{"formula": "Rb2HgSnS4", "sg": "C2", "xc": "crystal optics for second-harmonic generation (r2SCAN+rVV10's bands, shifted to HSE06's gap)", "shortest phase-matched harmonic [nm]": 445, "birefringence at 1550 nm": 0.201, "walk-off of the best phase-matched direction at 1550 nm [degrees]": 4.2}